Calculated properties

DFT-r2SCAN run on rhombohedral Ca3La4Si4S5 in R-3m finished: density = 4.22 g/cm³, energy above competing phases = -20 meV/atom, cohesive energy = 5.28 eV/atom, states at Fermi level = 0.22 per eV per atom
DFT-r2SCAN run on PbGe2SSeTe in I4mm finished: density = 6.261 g/cm³, mean distance to the nearest neighbour = 2.669 Å, lattice constant a = 4.148 Å, lattice constant c = 18.22 Å, mean distance from the Ge site to its 6 nearest neighbours = 2.963 Å
r2SCAN+rVV10 run on amorphous 75HfO2–25TiO2 (mol%) (remark: a learned potential made the glass) finished: density = 8.21 g/cm³
DFT-r2SCAN run on tetragonal CaCo2SiPb in I4mm finished: density = 7.308 g/cm³, mean distance to the nearest neighbour = 2.457 Å, lattice constant a = 3.990 Å, lattice constant c = 11.22 Å, mean distance from the Pb site to its 4 nearest neighbours = 2.573 Å
r2SCAN+rVV10 run on monoclinic Cu2HgGeSeS3 in Cm finished: density = 5.86 g/cm³, energy above competing phases = 26 meV/atom, cohesive energy = 3.48 eV/atom
DFT-r2SCAN run on hexagonal Ti2Co3Si in P6_3/mmc finished: density = 6.90 g/cm³, energy above competing phases = 94 meV/atom, cohesive energy = 5.20 eV/atom, states at Fermi level = 0.89 per eV per atom
r2SCAN+rVV10 run on rhombohedral Bi2S3 in R-3m, spin polarization neglected finished: density = 6.52 g/cm³, cohesive energy = 3.29 eV/atom [experiment: Bi2S3 (Pnma): density = 7 g/cm³, cohesive energy = 1393.7 kJ/mol (298.15 K, enthalpy of atomisation at 298 K)]
rev-vdW-DF2 run on monoclinic BaBOF3 in P2_1/c finished: density = 4.72 g/cm³, energy above competing phases = -21 meV/atom
r2SCAN+rVV10 run on amorphous Al88Ti12 oxide (remark: a learned potential made the glass) finished: density = 3.30 g/cm³
DFT-r2SCAN run on LaNi2As2 in I4/mmm finished: density = 7.80 g/cm³
DFT-r2SCAN run on orthorhombic YHf3N4 in Cmmm finished: density = 11.59 g/cm³, energy above competing phases = 41 meV/atom, cohesive energy = 7.25 eV/atom, states at Fermi level = 0.25 per eV per atom
DFT-r2SCAN run on orthorhombic Mn5Co in Cmmm finished: density = 6.79 g/cm³
DFT-r2SCAN run on orthorhombic HfPd in Pmma finished: density = 13.14 g/cm³, mean distance to the nearest neighbour = 2.807 Å, lattice constant a = 4.585 Å, lattice constant b = 3.123 Å, lattice constant c = 5.028 Å, mean distance from the Hf site to its 12 nearest neighbours = 2.980 Å
r2SCAN+rVV10 run on tetragonal AgCuIn2Se4 in I-4 finished: density = 5.76 g/cm³, energy above competing phases = 4 meV/atom, cohesive energy = 3.44 eV/atom
r2SCAN+rVV10 run on Ga2RuOS2 in Pc finished: density = 5.29 g/cm³, energy above competing phases = 173 meV/atom, cohesive energy = 4.54 eV/atom
DFT-r2SCAN run on cubic NiRhCuSb in F-43m (remark: elastically unstable) finished: density = 10.3 g/cm³